Calculated properties

crystal	theory	remark	vibrational contribution to the entropy at 300 K [k_B per atom]	phonon zero-point energy [meV per atom]
amorphous (In2O3)0.379(SnO2)0.621	r2SCAN+rVV10	a learned potential made the glass	2.55	64.4
amorphous (HfO2)0.728(Y2O3)0.156(SiO2)0.116	r2SCAN+rVV10	a learned potential made the glass	2.41	69.3
amorphous As28Sb8Te40Se24	r2SCAN+rVV10	a learned potential made the glass	5.56	21.3
amorphous (Al2O3)0.65(Ta2O5)0.35	r2SCAN+rVV10	a learned potential made the glass	1.95	83.1